## sodium rhodium telluride (NaRhTe2) (space group R-3m, #166)
HSE06 hybrid DFT results
cell volume V (hexagonal axes, 12 atoms): 303.1 Å³

## zirconium titanium oxide (ZrTiO2) (space group P-6, #174)
SevenNet-l3i5 (machine-learned potential) results
conventional cell volume (12 atoms): 138.5 Å³

## cubic SrRuO3
DFT (PBEsol) results
volume of the unit cell (5 atoms): 59.76 Å³

## HgGaSbTe (space group R3m, #160)
HSE06 hybrid DFT results
cell volume (hexagonal axes, 12 atoms): 382.8 Å³

## Ruddlesden–Popper Sr3Ti2O7
r2SCAN+D3(BJ) results
unit-cell volume: 306.6 Å³
number of formula units Z: 2

## yttrium boride (Y2B) (space group R-3m, #166)
DFT (PBEsol) results
cell volume V (hexagonal axes, 9 atoms): 217.2 Å³

## Ca5Co3Ge4O16 (space group P-1, #2)
PBE+U results
conventional cell volume (28 atoms): 381.9 Å³

## intermetallic Y2CuAg (space group Amm2, #38)
r2SCAN meta-GGA results
unit cell volume: 185.5 Å³
number of formula units Z: 2

## WGeSi2O8 (space group C2/m)
DFT (PBE) results
unit cell volume: 231.5 Å³
number of formula units Z: 2

## Pb5S2SeTe2 (space group R3m, #160)
MACE-MPA-0 (machine-learned potential) results
unit cell volume (hexagonal axes, 30 atoms): 1006 Å³

## MgGe2Br6 (space group C2/m)
r2SCAN+rVV10 results
volume of the conventional unit cell (18 atoms): 512.3 Å³

## magnesium zinc cobalt oxide (Mg2ZnCo2O5) (space group Imm2, #44)
MACE-MPA-0 (machine-learned potential) results
unit cell volume: 247.0 Å³
number of formula units Z: 2

## Cu2NiGeO5 (space group C2/m, #12)
PET-OMat-S (machine-learned potential) results
cell volume V: 436.4 Å³
number of atoms in the cell: 36
volume per atom: 12.12 Å³

## magnesium platinum phosphide (MgPt5P) (space group P4/mmm, #123)
r2SCAN meta-GGA results
unit cell volume (Z = 1): 106.4 Å³

## intermetallic Fe7Co (space group P2/m, #10)
MEAM (force field) results
volume of the unit cell (8 atoms): 93.28 Å³

## anatase-type SnO2 (space group I41/amd)
SevenNet-l3i5 (machine-learned potential) results
unit cell volume: 170.5 Å³
number of atoms in the cell: 12

## barium scandium oxide (BaSc2O4) (space group C2/c, #15)
r2SCAN meta-GGA results
unit cell volume (84 atoms): 1174 Å³
volume per atom: 13.98 Å³

## lithium titanium tantalum oxide (Li2Ti3TaO8) (space group P4332, #212)
PET-OMat-S (machine-learned potential) results
unit cell volume (Z = 4): 623.9 Å³
volume per atom: 11.14 Å³

## Hf3NbS8 (space group R-3m)
r2SCAN+rVV10 results
unit-cell volume (hexagonal axes, 36 atoms): 796.3 Å³

## intermetallic Rh2CuAl (space group Fm-3m, #225)
HSEsol results
volume of the unit cell: 202.1 Å³
number of atoms in the cell: 16

## Fe3PdTe8 (space group C2/m)
MACE-MPA-0 (machine-learned potential) results
cell volume: 597.0 Å³
number of atoms in the cell: 24
volume per atom: 24.87 Å³

## alpha-PbF2
r2SCAN meta-GGA results
unit cell volume: 188.9 Å³
number of formula units Z: 4

## BeGeSb2 (space group I-42d)
LC-ωPBE+SOC results
conventional cell volume: 384.1 Å³
number of atoms in the cell: 16
volume per atom: 24.01 Å³

## intermetallic HfCd (space group P4/nmm, #129)
optPBE-vdW results
unit-cell volume (Z = 2): 87.87 Å³

## hexagonal close-packed Ti
r2SCAN meta-GGA results
volume of the conventional unit cell (2 atoms): 34.61 Å³

## WTiSi3C5 (space group P3m1, #156)
r2SCAN+D3(BJ)-ATM+SOC results
unit cell volume: 113.3 Å³
number of formula units Z: 1

## intermetallic Pd9AlSn2 (space group P-3m1, #164)
r2SCAN meta-GGA results
cell volume: 186.4 Å³
number of formula units Z: 1
volume per atom: 15.53 Å³

## CsPF6 (space group R-3)
r2SCAN0 results
cell volume V (hexagonal axes, Z = 3): 382.6 Å³

## thallium beryllium fluoride (TlBeF4) (space group P-3, #147)
r2SCAN meta-GGA results
unit cell volume: 176.2 Å³
number of formula units Z: 2

## GaBrI2 (space group Cm, #8)
PET-OMAD-S+D3(BJ) (machine-learned potential) results
unit cell volume: 267.3 Å³
number of atoms in the cell: 8

## intermetallic Mn3Ru (space group P4/mmm, #123)
r2SCAN meta-GGA results
unit cell volume (Z = 1): 55.52 Å³

## calcium zirconium titanium oxide (Ca16Zr15TiO48) (space group P-1, #2)
r2SCAN0 results
unit cell volume: 1010 Å³
number of formula units Z: 1